* tetragonal InTe: HSE06 with spin–orbit coupling maximum hole effective mass over all directions 1.8 m_0, effective hole mass for density of states calculations 0.44 m_0, N_V (300 K) 7.4e+18 per cm³ [expt.: hole mass 0.26 m_e (tetragonal)]
* Cu3AsSeS3 [Cm]: HSE06 with spin–orbit coupling maximum hole effective mass over all directions 1.5 m_0, effective hole mass for density of states calculations 0.85 m_0, N_V (300 K) 2e+19 per cm³